DFT results

| Compound | Space group | Method | Result |
|---|---|---|---|
| Na<sub>3</sub>Cr<sub>2</sub>VO<sub>6</sub> | C2/m | r2SCAN+U | effective density of states in the valence band at 300 K 1e+20 cm^-3; spacing between the uppermost valence band and the next one of like spin 0.16 eV; separation of the valence-band edges of the two spin channels 0.78 eV |
| Sr<sub>4</sub>ScV<sub>3</sub>O<sub>12</sub> | I4/mmm | r2SCAN+U | effective density of states in the valence band at 300 K 1.8e+20 cm^-3; spacing between the uppermost valence band and the next one of like spin 0.04 eV; separation of the valence-band edges of the two spin channels 1.14 eV |
| Co(C<sub>2</sub>H<sub>8</sub>N<sub>2</sub>)(C<sub>2</sub>O<sub>4</sub>) | P-1 | r2SCAN+rVV10 | effective density of states in the valence band at 300 K 3e+21 cm^-3; spacing between the uppermost valence band and the next one of like spin 0.03 eV |
| K2Fe2O(BO3)2 | P321 | r2SCAN+U | effective density of states in the valence band at 300 K 6.6e+20 cm^-3; spacing between the uppermost valence band and the next one of like spin 0.00 eV; separation of the valence-band edges of the two spin channels 0.03 eV |
| Bi3B6O14 | P1 | DFT-r2SCAN | effective density of states in the valence band at 300 K 1.8e+20 cm^-3; spacing between the uppermost valence band and the next one of like spin 0.23 eV; separation of the valence-band edges of the two spin channels 0.01 eV |
| RbCrF<sub>6</sub> | R-3 | r2SCAN+U | effective density of states in the valence band at 300 K 1.1e+21 cm^-3; spacing between the uppermost valence band and the next one of like spin 1.35 eV; separation of the valence-band edges of the two spin channels 1.42 eV |
| Mn<sub>5</sub>OF<sub>11</sub> | P1 | r2SCAN+U | effective density of states in the valence band at 300 K 6.8e+19 cm^-3; spacing between the uppermost valence band and the next one of like spin 0.48 eV; separation of the valence-band edges of the two spin channels 2.42 eV |
| spinel manganous ferrite | - | r2SCAN+U | effective density of states in the valence band at 300 K 5.1e+19 cm^-3; spacing between the uppermost valence band and the next one of like spin 0.00 eV; separation of the valence-band edges of the two spin channels 0.78 eV |
| K<sub>2</sub>BaNpS<sub>4</sub> | P2/m | r2SCAN+rVV10 | effective density of states in the valence band at 300 K 7.7e+19 cm^-3; spacing between the uppermost valence band and the next one of like spin 0.17 eV; separation of the valence-band edges of the two spin channels 0.60 eV |
| K3Mg2VF9 | P-3m1 | r2SCAN+U | effective density of states in the valence band at 300 K 5.4e+21 cm^-3; spacing between the uppermost valence band and the next one of like spin 0.00 eV |
| RbUCl<sub>4</sub> | C2/c | r2SCAN+U | effective density of states in the valence band at 300 K 7.4e+19 cm^-3; spacing between the uppermost valence band and the next one of like spin 0.07 eV; separation of the valence-band edges of the two spin channels 2.26 eV |
| NbVF<sub>6</sub> | P-1 | r2SCAN+U | effective density of states in the valence band at 300 K 3.5e+20 cm^-3; spacing between the uppermost valence band and the next one of like spin 0.49 eV |
| KCeTiO4 | P4/nmm | r2SCAN+U | effective density of states in the valence band at 300 K 1.4e+20 cm^-3; spacing between the uppermost valence band and the next one of like spin 0.04 eV; separation of the valence-band edges of the two spin channels 2.86 eV |
| TlMnFe2Cl8 | P1 | r2SCAN+U+rVV10 | effective density of states in the valence band at 300 K 4.5e+20 cm^-3; spacing between the uppermost valence band and the next one of like spin 0.76 eV; separation of the valence-band edges of the two spin channels 0.93 eV |
| Y<sub>2</sub>MgVO<sub>6</sub> | R-3 | r2SCAN+U | effective density of states in the valence band at 300 K 1e+21 cm^-3; spacing between the uppermost valence band and the next one of like spin 1.71 eV; separation of the valence-band edges of the two spin channels 1.44 eV |
| BaV<sub>13</sub>O<sub>18</sub> | P1 | r2SCAN+U | effective density of states in the valence band at 300 K 7.6e+20 cm^-3; spacing between the uppermost valence band and the next one of like spin 0.01 eV; separation of the valence-band edges of the two spin channels 0.18 eV |